Calculated properties

Formula; Space group; Theory; Result
Sc4NiTe (scandium nickel telluride); P21/m; DFT-r2SCAN; "unit cell volume 252.2 Å³; number of formula units Z 2"
Ti3Ir2PdZnIn2; Amm2; DFT-PBEsol; unit cell volume (18 atoms) 288.9 Å³
HgCd7Te8 (mercury cadmium telluride); F-43m; HSE06+D3; "unit cell volume 2141 Å³; number of atoms in the cell 64"
RuGe (ruthenium germanide); Pm-3m; r2SCAN+SOC; unit cell volume (Z = 1) 27.35 Å³
Ni5GaP (nickel gallium phosphide); P4/mmm; DFT-PBEsol; unit cell volume (7 atoms) 78.21 Å³
TiRu2O6 (titanium ruthenium oxide); Cmmm; DFT-r2SCAN; "unit cell volume (36 atoms) 378.4 Å³; volume per atom 10.51 Å³"
Ca3AtI5; R3; PET-MAD-S 1.6+D3(BJ) (machine-learned potential); unit cell volume (hexagonal axes, Z = 3) 1100 Å³
ScBP2; P-3m1; PBE+D3(BJ); unit cell volume (8 atoms) 110.7 Å³
In3AlSbAs3; R3m; DFT-r2SCAN; unit cell volume (hexagonal axes, 24 atoms) 688.6 Å³
CsScI3; P63/mmc; r2SCAN+rVV10; "unit cell volume (10 atoms) 393.3 Å³; volume per atom 39.33 Å³"
ZnGa2Te2Se2; C2; DFT-PBEsol; "unit cell volume (Z = 2) 373.6 Å³; volume per atom 26.68 Å³"
AlNO4; P63mc; SevenNet-l3i5 (machine-learned potential); "unit cell volume 183.9 Å³; number of formula units Z 2"
RbSmCdCl6; P-31c; r2SCAN+rVV10; unit cell volume (Z = 2) 576.4 Å³
intermetallic TiRuCu2; P4/mmm; DFT-HSE06; "unit cell volume 51.88 Å³; number of formula units Z 1"
Nb; Im-3m; DFT-PBEsol; "unit cell volume 34.91 Å³; number of atoms in the cell 2; volume per atom 17.45 Å³"
BaTi2As2 (barium titanium arsenide); I4/mmm; DFT-r2SCAN; unit cell volume (10 atoms) 236.3 Å³
intermetallic TiAuAl; P63/mmc; DFT-r2SCAN; "unit cell volume 98.22 Å³; number of formula units Z 2"
HfMo2; Fd-3m; PET-MAD (a learned potential that was trained on r2SCAN), at its own relaxed structure and not DFT's; "unit cell volume 427.9 Å³; number of atoms in the cell 24"
Mg2Zr5O12 (magnesium zirconium oxide); P1; DFT-r2SCAN; "unit cell volume 219.8 Å³; number of formula units Z 1; volume per atom 11.57 Å³"
Al3B4N7; R3m; DFT-PBEsol; unit cell volume (hexagonal axes, Z = 3) 329.3 Å³
La4Sb3As; Pm-3m; DFT-PBEsol; "unit cell volume (8 atoms) 258.7 Å³; volume per atom 32.34 Å³"
Cd2Hg2SSe2Te; C2; HISS+SOC; "unit cell volume 463.4 Å³; number of formula units Z 2; volume per atom 28.96 Å³"
Ca2MgO3 (calcium magnesium oxide); Immm; DFT-PBEsol; "unit cell volume 146.7 Å³; number of atoms in the cell 12; volume per atom 12.22 Å³"
lanthanum dibromide; R3m; rVV10; unit cell volume (hexagonal axes, Z = 3) 304.8 Å³